Calculated properties

crystal; method; unit-cell volume [Å³]; number of atoms in the cell
hexagonal Li2O2; r2SCAN+rVV10; 62.96; 8